DFT results

## T-ErTaO4
r2SCAN results
cell volume (Z = 4): 288.2 Å³

## Mg4RhAg (space group P4/mmm)
HISS+SOC results
cell volume V (6 atoms): 108.8 Å³